Simulation summary

| compound | space group | system | method | remark | result |
|---|---|---|---|---|---|
| YSc<sub>2</sub>Pd<sub>3</sub> | P4/mmm, tetragonal | - | r²SCAN | - | V/N 19 Å³/atom |
| ordered Ga<sub>0.25</sub>Al<sub>0.75</sub>As | P6<sub>3</sub>mc, hexagonal | - | HSE06 with spin-orbit coupling where it matters, over all directions | - | CBM effective mass 0.31 m_e |
| defect chalcopyrite CdAl2Te4 | I-4 | interstitial Al | r²SCAN+rVV10 with HSE06 band edges | further charges may be stable | number of unpaired electrons per defect of charge +3 0.00; number of unpaired electrons per defect of charge +2 1; number of unpaired electrons per defect of charge +1 0.00 |
| Sr<sub>2</sub>Rh<sub>3</sub>AuSn<sub>4</sub> | P-4m2, tetragonal | tin-119 Mössbauer spectra | r²SCAN | - | average Mössbauer isomer shift (IS) referenced to CaSnO<sub>3</sub> or SnO<sub>2</sub> 1.76 mm/s |
| TaSe<sub>3</sub> | P2<sub>1</sub>/m, monoclinic | neutral vacancy on the Se sublattice (VSe), site 2e at 0.74 0.25 0.61, Se-rich | r²SCAN+rVV10 | - | formation energy before geometry optimization 2.11 eV; ΔM<sub>tot</sub> 0.0 μ_B |
| Tl<sub>2</sub>PbNp<sub>3</sub>O<sub>12</sub> | C2/m, monoclinic | - | r²SCAN+U | - | number of electrons in occupied 2p states per O atom 4.4; barycentre of the filled part of the O 2p band referenced to the valence band edge E<sub>v</sub> -2.48 eV |
| C<sub>12</sub>H<sub>12</sub>Br<sub>2</sub>CdN<sub>2</sub>O<sub>2</sub> | P-1, triclinic | F atom occupying an O lattice site (FO) | DD-RSH-CAM | - | (0/+1) thermodynamic transition level above the valence band edge 2.72 eV; (0/+1) thermodynamic transition level below the conduction band edge 2.00 eV; (-1/0) thermodynamic transition level above the valence band edge 2.87 eV; (-1/0) thermodynamic transition level below the conduction band edge 1.85 eV |
| La<sub>2</sub>RhGa<sub>8</sub> | P4/mmm, tetragonal | - | r²SCAN | - | mean atoms-in-molecules (AIM) charge on La 1.25 e; mean atoms-in-molecules (AIM) charge on Rh -1.04 e; mean atoms-in-molecules (AIM) charge on Ga -0.18 e |